TiMnTe8 (space group P422) by DFT-r2SCAN (remark: doubtful) => cell volume 310.9 Å³, number of formula units Z 1
ordered Sn0.25Si1.25Ge0.5C (space group R3) by MACE-MPA-0 (machine-learned potential) => cell volume (hexagonal axes, 36 atoms) 527.2 Å³, volume per atom 14.64 Å³
scandium iodide (ScI3) (space group P63/mmc) by r2SCAN+rVV10 => cell volume (Z = 2) 357.8 Å³
hexagonal antiperovskite SbBa3N (space group P63/mmc) by DFT-PBEsol => cell volume (Z = 2) 316.8 Å³
LaRh4Bi12 (space group Im-3) by r2SCAN+rVV10 => cell volume (Z = 2) 923.1 Å³, volume per atom 27.15 Å³
BiSbSeTe2 (space group C2/m) by PBE+D3(BJ) => cell volume (Z = 4) 611.9 Å³, volume per atom 30.60 Å³
SmFeAl4 (space group Pmma) by DFT-r2SCAN => cell volume 210.7 Å³, number of formula units Z 2, volume per atom 17.56 Å³
ordered Hf0.5Zr0.5SeTe (space group Pm) by rVV10 => cell volume (6 atoms) 171.9 Å³, volume per atom 28.65 Å³
Rb5Ag42 (space group P4/mmm) by r2SCAN+rVV10 => cell volume 1063 Å³, number of formula units Z 1, volume per atom 22.62 Å³
LaCuGa6 (space group P4/mmm) by HSE03 => cell volume 151.3 Å³, number of atoms in the cell 8
La2IrPtZn (space group P4/nmm) by DFT-r2SCAN => cell volume 238.5 Å³, number of formula units Z 2
PdAuSnSb (space group P3m1) by PW91 => cell volume 89.83 Å³, number of formula units Z 1
CaZn2S3 (space group C2/m) by HSE12 => cell volume (Z = 4) 444.7 Å³
Ti4STe7 (space group P3m1) by BEEF-vdW => cell volume 338.8 Å³, number of formula units Z 1, volume per atom 28.23 Å³
Sr3In8Ge3 (space group Immm) by DFT-r2SCAN => cell volume 752.1 Å³, number of atoms in the cell 28, volume per atom 26.86 Å³
Sn2SiGe2 (space group Cm) by BEEF-vdW => cell volume (20 atoms) 564.6 Å³, volume per atom 28.23 Å³
CsInI2 (space group R-3m) by DFT (LDA) => cell volume (hexagonal axes, 12 atoms) 540.7 Å³
ordered In0.5Al1.5O3 (space group Pm) by SevenNet-0 (machine-learned potential) => cell volume (10 atoms) 111.5 Å³
HfIrIn5 (space group P4/mmm) by MS-B86bl => cell volume 152.0 Å³, number of formula units Z 1
LaPd (space group P21/m) by DFT-PBEsol (remark: doubtful: it relaxed to a cell whose proportions differ from the given one's by over 8%) => cell volume (4 atoms) 98.06 Å³, volume per atom 24.51 Å³
ordered Si0.5Ge0.5O2 (space group Cmmm) by MS2 => cell volume 103.7 Å³, number of atoms in the cell 12, volume per atom 8.645 Å³
27R-silicon carbide by DFT-r2SCAN => cell volume (hexagonal axes, 54 atoms) 557.8 Å³
Ba2ZnWO6 (space group Fm-3m) by DFT-HSE06 => cell volume (40 atoms) 535.6 Å³, volume per atom 13.39 Å³
Pd2CuZn (space group Cmmm) by vdW-DF3-opt1 => cell volume 107.2 Å³, number of atoms in the cell 8
NaPd2 (space group P6/mmm) by DFT-r2SCAN => cell volume (3 atoms) 50.61 Å³
TaCo2Ag (space group P4/mmm) by DFT-PBE => cell volume 54.55 Å³, number of formula units Z 1
BaTi2SnO6 (space group Fm-3m) by MACE-MPA-0 (machine-learned potential) => cell volume (Z = 4) 508.1 Å³, volume per atom 12.70 Å³
Ru2CdAl3 (space group Cmmm) by DFT-r2SCAN => cell volume 173.9 Å³, number of atoms in the cell 12
MnWN2 (space group P63/mmc) by DFT (LDA) => cell volume (8 atoms) 71.45 Å³, volume per atom 8.931 Å³
Sr2CoMoO6 (space group I4/m) by DFT-r2SCAN => cell volume (Z = 2) 245.1 Å³
Cd5STe4 (space group R3m) by PET-MAD-S 1.6 (machine-learned potential) => cell volume (hexagonal axes) 993.1 Å³, number of formula units Z 3, volume per atom 33.10 Å³
Ta2GaB (space group Cm) by PET-OMat-S (machine-learned potential) => cell volume (Z = 2) 121.6 Å³, volume per atom 15.19 Å³